Ta4WSe10 (space group Cm) was studied in r2SCAN+D3(BJ), where its cell volume equals 651.7 Å³ and its number of formula units Z equals 2.

SnSi3 (space group Pmmn) was studied in GGA-PBEsol, where its cell volume equals 185.9 Å³ and its number of formula units Z equals 2.

Within optB86b-vdW, geikielite (MgTiO3) (space group R-3) is found to have a cell volume (hexagonal axes, 30 atoms) of 309.6 Å³ and a volume per atom of 10.32 Å³.

Zn8SnGe3O16 (space group Cm) was studied in rigid-ion Morse (force field) (remark: doubtful: the cell isn't fully relaxed), where its cell volume (56 atoms) equals 588.3 Å³.

Sc4YAl2N7 (space group R3m) was studied in PET-OMAD-S (machine-learned potential), where its cell volume (hexagonal axes, Z = 3) equals 452.0 Å³ and its volume per atom equals 10.76 Å³.

Within r²SCAN, Cu4Ni (space group I4/mmm) is found to have a cell volume (10 atoms) of 111.9 Å³.

Within r²SCAN, Zr3Mn2Ga (space group P4/mmm) is found to have a cell volume of 113.2 Å³ and a number of atoms in the cell of 6.

Within EAM (force field), ZrAgAl (space group I4mm) is found to have a cell volume (Z = 2) of 115.4 Å³.

Within PET-MAD-S 1.6 (machine-learned potential), K2NaGa3Te6 (space group C2/m) is found to have a cell volume of 721.0 Å³, a number of atoms in the cell of 24 and a volume per atom of 30.04 Å³.

Within rev-vdW-DF2, WMoAs2Br2 (space group P3m1) is found to have a cell volume of 123.1 Å³ and a number of formula units Z of 1.

wurtzite indium(III) phosphide was studied in GFN1-xTB (tight binding), where its cell volume (Z = 2) equals 106.8 Å³ and its volume per atom equals 26.71 Å³.

BaAu2Ga2 (space group I4/mmm) was studied in r2SCAN+D3(BJ)-ATM+SOC, where its cell volume equals 226.7 Å³ and its number of atoms in the cell equals 10.

RbLiGeF6 (space group P312) was studied in r²SCAN, where its cell volume (9 atoms) equals 137.6 Å³.

Pb2MgS2Se (space group P3m1) was studied in PET-OMAD-S (machine-learned potential), where its cell volume (6 atoms) equals 143.0 Å³ and its volume per atom equals 23.83 Å³.

Tl5Sn3Br12 (space group P-62m) was studied in r2SCAN+rVV10, where its cell volume (Z = 1) equals 678.4 Å³ and its volume per atom equals 33.92 Å³.

Within r²SCAN, Ta2NbB6 (space group P6/mmm) is found to have a cell volume (9 atoms) of 82.36 Å³.

Within rev-vdW-DF2, Ge3As2Sb (space group C2/m) is found to have a cell volume (Z = 4) of 602.5 Å³.

B2SbAs (space group P-4m2) was studied in GGA-PBEsol, where its cell volume equals 62.89 Å³ and its number of formula units Z equals 1.

Within r2SCAN+rVV10, Sc5SiTe4 (space group I4/m) is found to have a cell volume of 488.0 Å³ and a number of formula units Z of 2.

Within r2SCAN+U, layered perovskite potassium tetrafluoronickelate is found to have a cell volume (Z = 2) of 209.7 Å³.

Within vdW-DF3-opt2, Zr3TaPt2Ge4 (space group Cm) is found to have a cell volume (Z = 2) of 350.3 Å³.

Within r²SCAN, NaTl2YF6 (space group Fm-3m) is found to have a cell volume of 682.8 Å³ and a number of atoms in the cell of 40.

Within r²SCAN, LaFe12B6 (space group R-3m) is found to have a cell volume (hexagonal axes) of 610.5 Å³ and a number of atoms in the cell of 57.

La2SbBi (space group R-3m) was studied in GGA-PBEsol, where its cell volume (hexagonal axes, Z = 3) equals 412.3 Å³.

Within SevenNet-0 (machine-learned potential), L11 NiCu is found to have a cell volume (hexagonal axes) of 67.13 Å³, a number of formula units Z of 3 and a volume per atom of 11.19 Å³.

Within GGA-PBEsol, GeSO3 (space group P21/m) is found to have a cell volume of 150.6 Å³, a number of atoms in the cell of 10 and a volume per atom of 15.06 Å³.

Within r²SCAN, RbNiIO6 (space group P312) is found to have a cell volume (Z = 1) of 137.3 Å³.

Pd7PtIn2Al2 (space group Pm) was studied in r²SCAN, where its cell volume equals 186.5 Å³ and its number of atoms in the cell equals 12.

Within r²SCAN, Ta4V2C3S3 (space group C2/c) is found to have a cell volume (48 atoms) of 625.9 Å³.

HfTiPd6Zn4 (space group I4/mmm) was studied in r2SCAN+D3(BJ), where its cell volume equals 348.6 Å³ and its number of formula units Z equals 2.

BiSbTe3 (space group R3m) was studied in PET-OMAD-S+D3(BJ) (machine-learned potential), where its cell volume (hexagonal axes, 15 atoms) equals 458.3 Å³ and its volume per atom equals 30.55 Å³.

In2AlGaN4 (space group Pm) was studied in GFN1-xTB (tight binding), where its cell volume equals 237.7 Å³ and its number of atoms in the cell equals 16.